r2SCAN+rVV10 predicts that BaHSBr (space group P63mc) has a cell volume V (Z = 2) of 231.5 Å³.
r2SCAN+U gives CaMnTi2O6 (space group P42mc) a unit cell volume of 432.0 Å³ and a number of formula units Z of 4.